Task: estimate the MACE-MPA-0+D3(BJ) (machine-learned potential) result for Hf2SnS4Se2 in P-3m1.
Answer: conventional cell volume (9 atoms) 209.0 Å³

Q: What does r2SCAN+rVV10 give for rhombohedral K4 Sm3 Tb1 Te8 in No. 166?
A: The conventional cell volume (hexagonal axes, Z = 3) is 1717 Å³.

Q: What does GGA-PBEsol give for inverse Heusler Ti2CoGe?
A: The conventional cell volume (16 atoms) is 218.5 Å³.

Task: estimate the LDA result for tetragonal Ag1 Cd1 Y4 in No. 123.
Answer: conventional cell volume 153.3 Å³, number of formula units Z 1 and volume per atom 25.54 Å³

Task: estimate the r²SCAN result for rhombohedral Ba3 O4 Si2 Te3 in No. 160.
Answer: conventional cell volume (hexagonal axes, Z = 3) 923.0 Å³ and volume per atom 25.64 Å³

Task: estimate the PET-OMAD-S (machine-learned potential) result for HfGe in Fm-3m.
Answer: conventional cell volume (8 atoms) 154.3 Å³

Q: What does LDA give for tetragonal Au3 Tm1 in No. 139?
A: The conventional cell volume (Z = 2) is 144.7 Å³.

Q: What does r2SCAN+U give for monoclinic Cu1 F4 Mn1 in No. 7?
A: The conventional cell volume is 138.8 Å³ and the number of atoms in the cell is 12.

Q: What does r²SCAN give for trigonal Cd1 Cs1 Li1 O2 in No. 156?
A: The conventional cell volume (Z = 1) is 84.71 Å³ and the volume per atom is 16.94 Å³.

Q: What does HSE give for monoclinic Cd1 Hg3 Se6 Zn2 in No. 8?
A: The conventional cell volume (Z = 2) is 653.5 Å³.

Q: What does GGA-PBEsol give for rhombohedral ordered ZnS0.5Se0.5 in No. 160?
A: The conventional cell volume (hexagonal axes) is 248.6 Å³ and the number of atoms in the cell is 12.

Task: estimate the r²SCAN result for orthorhombic Ge2 In8 S1 Sb4 Se1 in No. 38.
Answer: conventional cell volume (32 atoms) 1024 Å³ and volume per atom 32.00 Å³

Task: estimate the GGA-PBEsol result for LaPt2Sn2 in P4/nmm.
Answer: conventional cell volume (10 atoms) 222.4 Å³

Q: What does PET-OMat-S (machine-learned potential) give for rhombohedral Al2 Co2 Ti1 in No. 160?
A: The conventional cell volume (hexagonal axes) is 201.2 Å³, the number of formula units Z is 3 and the volume per atom is 13.41 Å³.

Task: estimate the HSE result for monoclinic La2 O5 Ti1 in No. 15.
Answer: conventional cell volume (64 atoms) 1075 Å³

Q: What does Stillinger-Weber (force field) give for rhombohedral S4 Te1 Zn5 in No. 160?
A: The conventional cell volume (hexagonal axes) is 653.2 Å³ and the number of formula units Z is 3.

Task: estimate the LDA result for TaNbCSe2 in P3m1.
Answer: conventional cell volume (Z = 1) 81.68 Å³

Q: What does rVV10 give for monoclinic Br5 Cl1 Hf1 Zr1 in No. 8?
A: The conventional cell volume (16 atoms) is 476.3 Å³.

Task: estimate the rVV10 result for ilmenite NaBiO3 in No. 148.
Answer: conventional cell volume (hexagonal axes) 445.2 Å³ and number of formula units Z 6

Task: estimate the PET-MAD-S 1.6+D3(BJ) (machine-learned potential) result for cubic F3 H1 Li4 in No. 221.
Answer: conventional cell volume 62.14 Å³ and number of atoms in the cell 8

Q: What does r²SCAN give for Ta6WMo5 in Immm?
A: The conventional cell volume is 399.9 Å³, the number of formula units Z is 2 and the volume per atom is 16.66 Å³.

Task: estimate the optPBE-vdW result for rhombohedral Si2 Sn3 in No. 160.
Answer: conventional cell volume (hexagonal axes) 897.6 Å³ and number of formula units Z 6

Task: estimate the r²SCAN result for orthorhombic Cl1 O4 Y3 in No. 63.
Answer: conventional cell volume 542.7 Å³, number of atoms in the cell 32 and volume per atom 16.96 Å³

Task: estimate the r2SCAN+U result for sarcopside-type Ni3(PO4)2 in P21/c.
Answer: conventional cell volume 277.7 Å³, number of formula units Z 2 and volume per atom 10.68 Å³